Within dielectric-dependent PBE0, the InAlAs2/amorphous Al0.9Si0.1N1.03 interface (remark: a learned potential made the glass; this method failed its lab check) is found to have a calculated energy gap of the insulator of 3.736 eV. Within dielectric-dependent PBE0, the 1L molybdenum diselenide/amorphous Al0.5Zr0.5O1.27N0.32 interface (remark: a learned potential made the glass; this method failed its lab check) is found to have a calculated energy gap of the insulator of 4.922 eV. the 4H-SiC/amorphous Al0.8Ti0.2O1.6 interface was studied in dielectric-dependent PBE0 (remark: a learned potential made the glass), where its calculated energy gap of the insulator equals 6.310 eV. Within dielectric-dependent PBE0, the gallium arsenide/amorphous P2Zr2O9 interface (remark: a learned potential made the glass; this method failed its lab check) is found to have a calculated energy gap of the insulator of 7.615 eV.